DFT results

We ran r2SCAN meta-GGA on CaGeP$_2$ in C2/c and found that its average Ca Bader charge is 1.48 e, its average Ge Bader charge is 0.72 e and its average P Bader charge is -1.10 e.

When a film of F$\bar{4}$3m BeSe(110) on I$\bar{4}$2d CuGaS$_2$(110) is calculated with r²SCAN+rVV10 with dielectric-dependent hybrid r²SCAN band edges (remark: this method missed its lab check), the electron barrier from CuGaS$_2$ into BeSe is 0.83 eV.

We ran r2SCAN meta-GGA on Ta$_2$FeSi$_2$ in C2/m (remark: metallic, and in good metals electrons carry most of the heat) and found that its Pugh's ratio B/G is 1.64, its longitudinal speed of sound is 5.86 km/s, its shear sound velocity is 3.39 km/s, its Debye velocity is 3.77 km/s, its characteristic Debye temperature Θ is 465 K and its minimal lattice thermal conductivity (k$_{min}$) is 1.2 W/mK.

We ran r²SCAN+rVV10 on Bi$_2$ZnS$_4$ in Fd$\bar{3}$m and found that its incompressibility is 70 GPa.